Computed values

Within PBEsol, Ti₂ZrHfSi₈ [Pm, #6] is found to have a theoretical band gap of 0.00 eV. Within r2SCAN, InZn₂Pd₂ [P4/mbm, #127] is found to have a volume of 16.1 Å³ per atom. Pt₆Ba₂SbP [C2/m, #12] was studied in r2SCAN, where its interband ε2 (0.5 eV) equals 47, its interband ε2 (0.75 eV) equals 34, its interband ε2 (1 eV) equals 27, its interband ε2 (1.25 eV) equals 21, its interband ε2 (1.5 eV) equals 20 and its interband ε2 (2 eV) equals 19. Hole transport in GaCaSrGeN [P2₁/m, #11] was studied in r²SCAN+SOC (remark: The undoped crystal's own electrons and holes change the coefficient by 10 μV/K or more up to 10¹⁸ per cm³ at 300 K, up to 10¹⁹ at 600 K and up to 10²⁰ at 900 K, and the second set's often at heavier doping and lower temperature too. Those values hang on the gap, and on giving electrons and holes the same relaxation time. r2SCAN usually makes a gap too narrow. HSE06 gives these bands a gap of 0.49 eV), where its Seebeck coefficient at 300 K (doping 1e+18 per cm³) equals 325 μV/K, its Seebeck coefficient at 300 K (doping 1e+19 per cm³) equals 215 μV/K and its Seebeck coefficient at 300 K (doping 1e+20 per cm³) equals 78 μV/K. AuAgMgCa [F4̄3m, #216] was studied in r2SCAN, where its permittivity at 633 nm (ε1) equals -17 and its permittivity at 633 nm (ε2) equals 5.5. Al2SnO5 [Cmcm] was studied in r2SCAN (remark: without LO-TO splitting), where its top optical phonon equals 880 cm⁻¹. Within WC, SrRbSb [P4/nmm, #129] is found to have a lowest optical phonon at the zone centre (negative if imaginary) of 29.11 cm⁻¹. Within r2SCAN, a dilute Ta impurity in Al₇Co₂Mn₂ [C2/m, #12] (remark: it replaces Co; with a chemical potential of -1.03 eV for the replaced atom) is found to have a heat of solution from its element of 0.23 eV. SnTi [Pnma, #62] was studied in r2SCAN, where its states at Fermi level with spin-orbit coupling equals 0.31 per eV per atom. Hole transport in PdTa₂S₆ [C2/m, #12] was studied in r²SCAN+SOC (remark: The undoped crystal's own electrons and holes change the coefficient by 10 μV/K or more up to 10²⁰ per cm³ at 300 K, up to 10²⁰ at 600 K and up to 10²⁰ at 900 K, and the second set's often at heavier doping and lower temperature too. Those values, of which some even have their sign reversed, hang on the overlap, and on giving electrons and holes the same relaxation time. r2SCAN can close a real gap. HSE06 gives these bands a gap of 0.32 eV), where its highest power factor over relaxation time (300 K) equals 6.5 ×10¹⁰ W/(m K² s), its highest power factor over relaxation time (600 K) equals 10 ×10¹⁰ W/(m K² s) and its highest power factor over relaxation time (900 K) equals 9.7 ×10¹⁰ W/(m K² s). AgNa₅Br₆ [C2/m, #12] was studied in HSE06, where its theoretical band gap equals 4.25 eV. Within r2SCAN, a neutral Si vacancy in breyite (CaSiO3) [P-1] (site 2i at 0.27 0.77 0.98, Si-rich) is found to have a unrelaxed formation energy of 15.64 eV and a change of net moment of 2 μB. Within HSE06+SOC, hole transport in PdNi₃TiZrHfAs₄ [Pm, #6] is found to have a Seebeck coefficient at 300 K (doping 1e+18 per cm³) of -5 μV/K, a Seebeck coefficient at 300 K (doping 1e+19 per cm³) of -4 μV/K, a Seebeck coefficient at 300 K (doping 1e+20 per cm³) of 2 μV/K and a Seebeck coefficient at 300 K (doping 1e+21 per cm³) of 24 μV/K. NbScRa₂O₆ [Fm3̄m, #225] was studied in HSE06, where its theoretical band gap equals 4.25 eV. Within r2SCAN, Ga₆Zr₁₀N [P3̄1m, #162] is found to have an interband ε2 (0.5 eV) of 51, an interband ε2 (0.75 eV) of 40, an interband ε2 (1 eV) of 32, an interband ε2 (1.25 eV) of 23, an interband ε2 (1.5 eV) of 20 and an interband ε2 (2 eV) of 19. CrPdO₂ [R3̄m, #166] was studied in r²SCAN, with independent particles, where its film's extinction coefficient k at 193 nm equals 1.35, its film's refractive index n at 193 nm equals 1.75 and its thickness for an optical density of 3 at 193 nm equals 79 nm. TaHfNa₃Si₃O₁₂ [Cc, #9] was studied in HSE06, where its static permittivity equals 10.6. CsNaSe [P4/nmm] was studied in r²SCAN+rVV10, where its vibrational free energy (50 K) equals 18 meV/atom, its vibrational free energy (100 K) equals 10 meV/atom, its vibrational free energy (200 K) equals -20 meV/atom, its vibrational free energy (298 K) equals -61 meV/atom, its vibrational free energy (600 K) equals -234 meV/atom and its vibrational free energy (1000 K) equals -522 meV/atom. Within r2SCAN, MnP-type zirconium monotelluride is found to have a field gradient Vzz (Zr) of -1.45 ×10²¹ V/m², a field gradient's asymmetry (Zr) of 0.56, a quadrupole coupling size (Zr) of 6.18 MHz, a highest NQR line (Zr) of 1.76 MHz, a field gradient Vzz (Te) of 3.41 ×10²¹ V/m² and a field gradient's asymmetry (Te) of 0.23. The (021) surface of Ta2Nb4PtAl [Pmmm] was studied in r2SCAN, where its work function equals 4.22 eV. WTiGe [P4/nmm, #129] was studied in PBEsol (remark: doubtful: the cell is unstable against strain in DFT), where its elastic constant C11 equals 196.2 GPa, its elastic constant C12 equals 229.9 GPa, its elastic constant C13 equals 153.3 GPa, its elastic constant C33 equals 330.8 GPa and its elastic constant C44 equals -70.53 GPa. ZnIr₂Y₃ [P4/mmm, #123] (lattice fixed to that of Y₃Ir₂Au) was studied in BLYP (remark: doubtful), where its density of states within about 0.2 eV of the Fermi level equals 0.595 states/eV per atom. Within HSE06+BSE, ZnMg₅O₆ [P6̄m2, #187] (-1% (112̄0) biaxial strain) is found to have a binding energy of the lowest direct exciton of 0.796 eV, an energy of the lowest bright exciton of 3.835 eV and a refractive index at 589 nm with excitons of 1.767. a film of Ti(101̄1) on La₂SiO₅(010), fit 2 was studied in r²SCAN+rVV10, where its shortest distance across equals 1.96 Å and its interface dipole equals 2.10 eV. Sc₄CuC₂Bi [P6̄m2, #187] was studied in r2SCAN, where its net moment equals 0.10 μB per atom. Within r2SCAN, RhRuNiV [Pmmm, #47] is found to have an elastic constant (C11) of 367 GPa, an elastic constant (C12) of 237 GPa, an elastic constant (C13) of 214 GPa, an elastic constant (C22) of 411 GPa, an elastic constant (C23) of 177 GPa and an elastic constant (C33) of 428 GPa. PbCo₁₃La₆ [I4/mcm, #140] was studied in r2SCAN, where its mean Bader charge (La) equals 1.06 e, its mean Bader charge (Co) equals -0.34 e and its mean Bader charge (Pb) equals -1.98 e. orthorhombic iron disilicide (-1% (010) biaxial strain) was studied in LDA, where its theoretical smallest direct gap equals 0.823 eV. Experimentally, unstrained FeSi2 (beta, Cmce) has a smallest direct gap of 0.85 eV (optical). Within r2SCAN, HfPd4Zn3 [Pmma] is found to have a plasma frequency of 3.93 eV, a rms Fermi velocity of 5.68 ×10⁵ m/s, a resistivity times mean free path of 19.5 ×10⁻¹⁶ Ω m², a lowest plasma frequency of 2.58 eV, a highest plasma frequency of 4.48 eV and a resistivity times mean free path along best axis of 15.5 ×10⁻¹⁶ Ω m². Within r²SCAN+SOC, Cu₂Ni₅Fe [I4/mmm, #139] is found to have a magnetic anisotropy constant of -0.55 MJ/m³, a magnetic anisotropy energy of -0.050 meV per magnetic atom and a spin magnetisation of 0.84 T. rhodium sulfate [R3̄, #148] was studied in r2SCAN, where its mean Bader charge (Rh) equals 1.59 e, its mean Bader charge (S) equals 4.08 e and its mean Bader charge (O) equals -1.29 e. Within TASK, CdAgLaP₂ [P3m1, #156] is found to have a hole mass (harmonic mean over directions) of 0.309 m_e.